At the DFT-PBEsol level, Hf2Pt2ZnHg [#12] (+1.6% equibiaxial strain in (001), other strain components zero) shows a lowest optical phonon at the zone centre (negative if imaginary) of 50.27 cm⁻¹.

According to r2SCAN+U, ZnFeGeO4 [#91] has a formation energy of -1.75 eV per atom.

According to DFT (r2SCAN), La3Pt6Zn2 [Im-3m] has a nearest neighbours (Pt–Zn) of 2.62 Å and a nearest neighbours (La–Pt) of 3.09 Å.

At the r2SCAN+rVV10 level, rhenium selenide sulfide [#2] shows an exfoliation energy of 21.2 meV/Å², an exfoliation energy of 67 meV/atom and a layer ionisation energy of 5.73 eV.